Simulation summary

At the PBEsol level, SiS2 (P4_12_12) shows a K0 of 26 GPa.